We ran DFT-r2SCAN on K3Cu2F7 (space group I4/mmm) and found that its ΔE$_{hull}$ is 20 meV atom⁻¹, its cohesive energy is 3.84 eV atom⁻¹, its electronic density of states at the Fermi level N(E$_{F}$) is 0.16 per eV per atom, its bare linear specific-heat coefficient γ$_{b}$ is 4.4 mJ/(mol K²) and its density is 3.68 g/cm³.

We ran r2SCAN+U+rVV10 on orthorhombic RbV$_{4}$Cl$_{11}$ (space group Pmma, no. 51) and found that its ΔE$_{hull}$ is 0.0 meV atom⁻¹, its electronic density of states at the Fermi level N(E$_{F}$) is 0.17 per eV per atom, its bare linear specific-heat coefficient γ$_{b}$ is 6.4 mJ/(mol K²) and its density is 3.01 g/cm³.

We ran DFT-r2SCAN on tetragonal YTiNi (space group P4/nmm, no. 129) and found that its ΔE$_{hull}$ is 0.0 meV atom⁻¹, its cohesive energy is 4.79 eV atom⁻¹, its electronic density of states at the Fermi level N(E$_{F}$) is 0.99 per eV per atom, its bare linear specific-heat coefficient γ$_{b}$ is 7.02 mJ/(mol K²) and its density is 5.59 g/cm³.

When La2Mn3CuGe4 (space group P-4m2) is calculated with DFT-r2SCAN, the ΔE$_{hull}$ is 15 meV atom⁻¹, the cohesive energy is 4.32 eV atom⁻¹, the electronic density of states at the Fermi level N(E$_{F}$) is 0.53 per eV per atom, the bare linear specific-heat coefficient γ$_{b}$ is 12.6 mJ/(mol K²) and the density is 6.84 g/cm³.

We ran DFT-r2SCAN on Sr2PtZn7 (space group P-4m2) and found that its ΔE$_{hull}$ is 58 meV atom⁻¹, its cohesive energy is 2.31 eV atom⁻¹, its electronic density of states at the Fermi level N(E$_{F}$) is 0.45 per eV per atom, its bare linear specific-heat coefficient γ$_{b}$ is 10.5 mJ/(mol K²), its density is 6.94 g/cm³ and its formation energy with SOC is -0.342 eV atom⁻¹.

When Ba4CrTa3O12 (space group Im-3m) is calculated with r2SCAN+U, the ΔE$_{hull}$ is 65 meV atom⁻¹, the electronic density of states at the Fermi level N(E$_{F}$) is 0.18 per eV per atom, the bare linear specific-heat coefficient γ$_{b}$ is 8.4 mJ/(mol K²), the density is 8.25 g/cm³ and the formation energy with SOC is -3.189 eV atom⁻¹.

When monoclinic Sr$_{2}$Ca$_{3}$Ga$_{2}$ (space group C2/m, no. 12) is calculated with DFT-r2SCAN, the ΔE$_{hull}$ is 50 meV atom⁻¹, the cohesive energy is 2.50 eV atom⁻¹, the electronic density of states at the Fermi level N(E$_{F}$) is 0.83 per eV per atom, the bare linear specific-heat coefficient γ$_{b}$ is 13.65 mJ/(mol K²) and the density is 2.89 g/cm³.

When orthorhombic Nb$_{4}$VW$_{3}$ (space group Pmmn, no. 59) is calculated with DFT-r2SCAN, the ΔE$_{hull}$ is 44 meV atom⁻¹, the cohesive energy is 6.80 eV atom⁻¹, the electronic density of states at the Fermi level N(E$_{F}$) is 0.88 per eV per atom, the bare linear specific-heat coefficient γ$_{b}$ is 16.64 mJ/(mol K²), the density is 12.22 g/cm³ and the formation energy with SOC is -0.006 eV atom⁻¹.

When tetragonal BaMgSn$_{3}$ (space group I4mm, no. 107) is calculated with DFT-r2SCAN, the ΔE$_{hull}$ is 73 meV atom⁻¹, the cohesive energy is 3.13 eV atom⁻¹, the electronic density of states at the Fermi level N(E$_{F}$) is 0.38 per eV per atom, the bare linear specific-heat coefficient γ$_{b}$ is 4.50 mJ/(mol K²), the density is 5.53 g/cm³ and the formation energy with SOC is -0.427 eV atom⁻¹.

When Sc2Pt2In (space group Immm) is calculated with DFT-r2SCAN, the ΔE$_{hull}$ is 77 meV atom⁻¹, the cohesive energy is 5.43 eV atom⁻¹, the electronic density of states at the Fermi level N(E$_{F}$) is 0.46 per eV per atom, the bare linear specific-heat coefficient γ$_{b}$ is 5.35 mJ/(mol K²), the density is 10.23 g/cm³ and the formation energy with SOC is -1.053 eV atom⁻¹.

When VPd3Pt4 (space group C2/m) is calculated with DFT-r2SCAN, the ΔE$_{hull}$ is 1 meV atom⁻¹, the cohesive energy is 5.25 eV atom⁻¹, the electronic density of states at the Fermi level N(E$_{F}$) is 0.84 per eV per atom, the bare linear specific-heat coefficient γ$_{b}$ is 15.84 mJ/(mol K²), the density is 16.19 g/cm³ and the formation energy with SOC is -0.285 eV atom⁻¹.

We ran DFT-r2SCAN on tetragonal CaNi$_{2}$AsP (space group I4mm, no. 107) and found that its ΔE$_{hull}$ is 29 meV atom⁻¹, its cohesive energy is 4.35 eV atom⁻¹, its electronic density of states at the Fermi level N(E$_{F}$) is 0.44 per eV per atom, its bare linear specific-heat coefficient γ$_{b}$ is 5.15 mJ/(mol K²) and its density is 5.76 g/cm³.